At the r²SCAN+rVV10 level, amorphous SiZrBOxNy (Si:Zr:B = 77:15:8, O:N = 45:55) (remark: a learned potential made the glass) shows a v_L of 7.49 km/s and a S-wave velocity of 4.18 km/s. According to r²SCAN+rVV10, amorphous Si38Ca35B27 oxynitride with 19% N (remark: a learned potential made the glass) has a v_L of 6.13 km/s and a S-wave velocity of 3.21 km/s. According to r²SCAN+rVV10, amorphous SiBOxNy (Si:B = 66:34, O:N = 40:60) (remark: a learned potential made the glass) has a v_L of 8.28 km/s and a S-wave velocity of 4.83 km/s. According to vdW-DF3-opt2, rutile manganous fluoride (P4₂/mnm, #136) has a v_L of 5.71 km/s, a transverse acoustic velocity of 2.62 km/s and a θ_D of 361 K. When it is measured, the longitudinal speed of sound is 5.71 km/s (rutile, polycrystal), the transverse speed of sound is 2.802 km/s (rutile, 298 K, isotropic Hill average from single-crystal elastic constants, ultrasonic pulse) and the Debye temperature is 397.6 K (rutile, 298 K, from elastic constants, from Hill average sound velocities at room temperature, resonance).